Compound  Space group  Method  Remark  Result
Ti3FeOs4  No. 229  r²SCAN  -  magnetic moment 0.00 μB per formula unit
Ni4Pt2Ge  No. 1  r²SCAN  -  magnetic moment 2.47 μB per formula unit
Y3Mn5Fe  No. 74  r²SCAN  the magnetic order is undecided  net moment per formula unit 0.24 μB
Li4Ru3NiO8  No. 166  PBEsol  another spin order may be lower  magnetic moment 5.98 μB/formula unit
Lu6Co22P  No. 225  r²SCAN  -  total spin moment per formula unit 32.76 μB
LuFe2O4  P2/m  r2SCAN+U  -  total spin moment 0.00 μB per formula unit
Sn3GeTe4  No. 139  r2SCAN+rVV10  -  net magnetic moment 0.00 μB/formula unit
RhCu3  I4/mmm  r²SCAN  -  net moment per formula unit 0.00 μB
Sc3CuSi2  No. 62  r²SCAN  -  magnetic moment 0.00 μB/formula unit
Nd3Ni13B2  No. 191  r2SCAN0  4f moments left out  net magnetic moment 0.4 μB per formula unit
KFe3Nb4O12  No. 204  r2SCAN+U  the magnetic order is undecided  total spin moment 0.00 μB/formula unit
Si2O3ClF  No. 7  r2SCAN+rVV10  -  magnetic moment 0.00 μB/formula unit